Formula; Space group; Functional; Remark; Result
Cu3ZrHf; Cmcm; PBEsol; -; cell volume (20 atoms) 308.6 Å³
GeSi7; Pmm2; LDA; -; "cell volume (8 atoms) 158.5 Å³; volume per atom 19.82 Å³"
rock-salt lanthanum monotelluride; -; PBEsol; -; "cell volume 261.0 Å³; number of formula units Z 4"
Zr2N; P42/mnm; r2SCAN; -; "cell volume V 96.84 Å³; number of formula units Z 2"
spinel Al5CuS8; -; r2SCAN; -; "volume of the unit cell 986.7 Å³; number of formula units Z 4"
LuGe2NbO8; I-4; rMS-RPBEl; -; "conventional cell volume 256.2 Å³; number of atoms in the cell 24; volume per atom 10.68 Å³"
SnLa4Se3; Pm-3m; r2SCAN+rVV10; -; "volume of the conventional unit cell 240.5 Å³; number of atoms in the cell 8; volume per atom 30.06 Å³"
ordered CdS0.5Te0.5; R3m; Stillinger-Weber (force field); -; "unit-cell volume (hexagonal axes) 349.6 Å³; number of atoms in the cell 12"
CdGaSbTe; R3m; r2SCAN+D3(BJ)-ATM; -; "unit cell volume (hexagonal axes) 377.0 Å³; number of formula units Z 3; volume per atom 31.42 Å³"
α-hafnium nitride bromide; -; vdW-DF2; -; volume of the unit cell (6 atoms) 136.0 Å³
CdSnSTe; Pmn21; LDA; -; "unit-cell volume 228.2 Å³; number of formula units Z 2"
stishovite (SiO2); P42/mnm; HSE06; -; "volume of the conventional unit cell (Z = 2) 46.50 Å³; volume per atom 7.750 Å³"
NpScLaO6; P-31c; r2SCAN; -; unit cell volume (18 atoms) 269.8 Å³
Fe2Se3O9; P63/m; r2SCAN; not the ground state; "unit cell volume 397.3 Å³; number of atoms in the cell 28"
Zn3RhHf; P21/m; r2SCAN; -; unit-cell volume (Z = 2) 153.8 Å³
Al2TeS4; C2/m; r2SCAN+D3(BJ); -; "unit cell volume 326.4 Å³; number of atoms in the cell 14"
Ti3Ir2NiIn2Si; Amm2; PBEsol; -; "volume of the unit cell 276.0 Å³; number of atoms in the cell 18"
ZrSnS2Se2; P3m1; PBE+D3(BJ); -; "conventional cell volume 137.4 Å³; number of atoms in the cell 6"
Ba2Se2S; Cmc21; r2SCAN; -; "volume of the conventional unit cell 641.5 Å³; number of atoms in the cell 20; volume per atom 32.08 Å³"
aluminum oxyiodide; Pmmn; r2SCAN+D4; -; cell volume (6 atoms) 115.6 Å³
Rh2MnTi3; P4/mmm; r2SCAN; -; "conventional cell volume 84.60 Å³; number of atoms in the cell 6"
MoW2; Fmmm; EAM (force field); -; unit cell volume (12 atoms) 190.1 Å³
GeSi5; P3m1; PET-MAD-S 1.6 (machine-learned potential); -; "unit cell volume 123.3 Å³; number of formula units Z 1"
delta′-Al3Li; -; optB88-vdW; -; "unit cell volume 65.60 Å³; number of atoms in the cell 4"